Computed values

Sr2IrN (space group P4/mmm) by r2SCAN+rVV10 => mean Bader basin volume (Sr) 25.8 Å³, mean Bader basin volume (Ir) 40.0 Å³, mean Bader basin volume (N) 12.3 Å³
ZrSn2Br8 (space group C2/m) by r2SCAN+rVV10 => mean Bader basin volume (Zr) 12.9 Å³, mean Bader basin volume (Sn) 24.0 Å³, mean Bader basin volume (Br) 36.8 Å³
Sr2GaAsSe5 (space group Cmc2_1) by r2SCAN+rVV10 => mean Bader basin volume (Sr) 19.1 Å³, mean Bader basin volume (Ga) 14.2 Å³, mean Bader basin volume (As) 18.0 Å³, mean Bader basin volume (Se) 32.0 Å³
Zr6NiZn5 (space group Immm) by r²SCAN => mean Bader basin volume (Zr) 16.5 Å³, mean Bader basin volume (Ni) 19.9 Å³, mean Bader basin volume (Zn) 19.6 Å³